Computed values

compound	space group	method	remark	result
RuB (ruthenium monoboride)	#71	PET-OMAD-S (machine-learned potential)	-	lowest optical phonon at the zone centre (negative if imaginary) 200.6 cm⁻¹; mean linear thermal expansion coefficient at 300 K 4.445 10⁻⁶/K; mean Grüneisen parameter at 300 K 1.237; heat capacity at constant pressure at 300 K 37.14 J/(mol K); entropy at 298.15 K 34.66 J/(mol K)
non-crystalline Co68Nb18Sc14	-	DFT-r2SCAN	a learned potential made the glass	vibrational entropy at 300 K 3.84 k_B per atom; zero-point energy 33.3 meV/atom
Mg2SnS	R-3m	DFT-r2SCAN	-	energy above hull 80 meV/atom; cohesive energy 3.27 eV/atom; states at Fermi level 0.12 per eV per atom; unenhanced Sommerfeld coefficient 1.16 mJ/(mol K²); density 3.94 g/cm³; formation energy with spin-orbit coupling -0.856 eV/atom
La3Ru2Ge3	#12	PBEsol+DMFT	-	electronic heat capacity coefficient γ 11.832 mJ/(mol K²)